Computed values

1. Mn2Fe3Al3 (Immm): r²SCAN average volume of manganese atoms by Bader partitioning 13.8 Å3, average volume of iron atoms by Bader partitioning 15.6 Å3, average volume of aluminum atoms by Bader partitioning 10.2 Å3
2. V3Ge5 (Pnna): r²SCAN average volume of vanadium atoms by Bader partitioning 10.9 Å3, average volume of germanium atoms by Bader partitioning 18.4 Å3
3. PbWO4-III: r²SCAN average volume of lead atoms by Bader partitioning 21.3 Å3, average volume of tungsten atoms by Bader partitioning 9.1 Å3, average volume of oxygen atoms by Bader partitioning 13.5 Å3
4. Zr2FeCo (P4/mmm): r²SCAN average volume of zirconium atoms by Bader partitioning 14.4 Å3, average volume of iron atoms by Bader partitioning 18.3 Å3, average volume of cobalt atoms by Bader partitioning 18.4 Å3
5. FeP4O12 (C2/c): r²SCAN+U average volume of iron atoms by Bader partitioning 7.5 Å3, average volume of phosphorus atoms by Bader partitioning 2.9 Å3, average volume of oxygen atoms by Bader partitioning 16.3 Å3
6. SrInPuCl6 (P-31c): r²SCAN+U average volume of strontium atoms by Bader partitioning 19.2 Å3, average volume of indium atoms by Bader partitioning 33.5 Å3, average volume of plutonium atoms by Bader partitioning 20.6 Å3, average volume of chlorine atoms by Bader partitioning 37.5 Å3
7. Au3Zn2In2 (C2/m): r²SCAN average volume of gold atoms by Bader partitioning 22.4 Å3, average volume of zinc atoms by Bader partitioning 13.0 Å3, average volume of indium atoms by Bader partitioning 20.4 Å3
8. SiCl4 (P21/c): r²SCAN+rVV10 average volume of silicon atoms by Bader partitioning 4.3 Å3, average volume of chlorine atoms by Bader partitioning 33.0 Å3